Calculations on monoclinic Cd4ZnSe2S2Te (C2) with HSE (remark: doubtful: it includes the strain energy of another functional's geometry) yield an energy of mixing from Cd4ZnS4Te and Cd4ZnSe4Te in the Imm2 structure of 2.531 meV/atom.